Bi6Ca4O13 (Amm2, #38) was studied in GGA-PBEsol, where its volume of the unit cell equals 735.6 Å³ and its number of atoms in the cell equals 46.
Within MACE-MPA-0 (machine-learned potential), Al4GaFe7 (P-3m1, #164) is found to have a volume of the unit cell of 148.6 Å³ and a number of atoms in the cell of 12.
Ta2BaSe2S2 (Pmm2, #25) was studied in r2SCAN+rVV10, where its volume of the unit cell (Z = 2) equals 322.0 Å³.
Within MS0, Ga2Al2GeSb2Te (C2, #5) is found to have a volume of the unit cell (Z = 2) of 448.2 Å³.
NbMoCSi (Pmm2) was studied in GGA-PBE, where its volume of the unit cell (Z = 1) equals 55.10 Å³.
Within r²SCAN, CsRb3Lu4O8 (R-3m) is found to have a volume of the unit cell (hexagonal axes) of 797.8 Å³ and a number of formula units Z of 3.
Ti2Ta (P63/mmc, #194) was studied in vdW-DF3-opt1, where its volume of the unit cell (Z = 4) equals 198.2 Å³.
CrK2Se2 (Ibam, #72) was studied in HSE06 (remark: not the ground state; doubtful: it relaxed to a cell whose proportions differ from the given one's by over 8%), where its volume of the unit cell equals 630.8 Å³ and its number of formula units Z equals 4.
Ca2I3Br (P-3m1, #164) was studied in PET-MAD-S 1.6 (machine-learned potential), where its volume of the unit cell (6 atoms) equals 213.4 Å³ and its volume per atom equals 35.56 Å³.
GaCu2Y2 (C2/c, #15) was studied in r²SCAN, where its volume of the unit cell (20 atoms) equals 390.7 Å³.
Within r2SCAN+rVV10, CoGe2Se6 (C2/m, #12) is found to have a volume of the unit cell of 860.4 Å³ and a number of formula units Z of 4.
Pd5Pt (Pmmm, #47) was studied in PET-OMat-S (machine-learned potential), where its volume of the unit cell equals 91.98 Å³ and its number of formula units Z equals 1.
Within r²SCAN, La2NTe (P4/nmm) is found to have a volume of the unit cell of 214.0 Å³, a number of formula units Z of 2 and a volume per atom of 26.75 Å³.
Nb14Ba4O23 (Cmmm, #65) was studied in r²SCAN, where its volume of the unit cell (Z = 2) equals 1079 Å³ and its volume per atom equals 13.16 Å³.
Within r²SCAN, half-Heusler yttrium platinum bismuth is found to have a volume of the unit cell of 301.3 Å³, a number of atoms in the cell of 12 and a volume per atom of 25.11 Å³.
Within r²SCAN, Ga3Ni4 (R-3, #148) is found to have a volume of the unit cell (hexagonal axes) of 491.4 Å³ and a number of atoms in the cell of 42.
Cu3Au-type Ag3Au was studied in r²SCAN, where its volume of the unit cell (4 atoms) equals 69.73 Å³.
CaAg3Ga2 (Cmmm) was studied in r²SCAN, where its volume of the unit cell (12 atoms) equals 233.6 Å³.
tetratantalum hafnium pentacarbide (I4/m, #87) was studied in r²SCAN, where its volume of the unit cell equals 226.6 Å³ and its number of atoms in the cell equals 20.
Within GGA-PBEsol, HgAs2 (P-3m1, #164) is found to have a volume of the unit cell (3 atoms) of 67.10 Å³ and a volume per atom of 22.37 Å³.
Within WC, Li2NaN (I-4m2, #119) is found to have a volume of the unit cell of 114.2 Å³, a number of formula units Z of 2 and a volume per atom of 14.27 Å³.
Within GGA-PBEsol, CuAuRb2Se2 (C2/m, #12) is found to have a volume of the unit cell of 399.9 Å³, a number of formula units Z of 2 and a volume per atom of 33.33 Å³.
Within HSE12, PdRu7Si4 (I-42m) is found to have a volume of the unit cell of 343.6 Å³ and a number of formula units Z of 2.
Within Stillinger-Weber (force field), Zn2HgCdTe4 (P3m1, #156) is found to have a volume of the unit cell of 247.6 Å³, a number of formula units Z of 1 and a volume per atom of 30.95 Å³.
Within r2SCAN+D4, Hg2SbF7 (C2, #5) is found to have a volume of the unit cell (40 atoms) of 723.6 Å³ and a volume per atom of 18.09 Å³.
VZrO4 (Cmmm, #65) was studied in r2SCAN+U, where its volume of the unit cell equals 136.0 Å³ and its number of atoms in the cell equals 12.
Ti2ZrHfSi8 (Cm, #8) was studied in GGA-PBEsol, where its volume of the unit cell equals 360.8 Å³ and its number of atoms in the cell equals 24.
Co2SbAsTe2 (P21, #4) was studied in r2SCAN+rVV10, where its volume of the unit cell equals 227.3 Å³ and its number of atoms in the cell equals 12.
Ti3Se2S4 (C2/m, #12) was studied in rVV10, where its volume of the unit cell (18 atoms) equals 370.9 Å³.
Within r²SCAN, double perovskite HoBa2SbO6 (remark: not the ground state) is found to have a volume of the unit cell (Z = 4) of 598.6 Å³.
Within r²SCAN, ZnPtGe (F-43m, #216) is found to have a volume of the unit cell of 207.1 Å³ and a number of atoms in the cell of 12.
Y2Re4SiGeC2 (Amm2) was studied in CHGNet 0.3.0 (machine-learned potential), where its volume of the unit cell equals 320.9 Å³ and its number of formula units Z equals 2.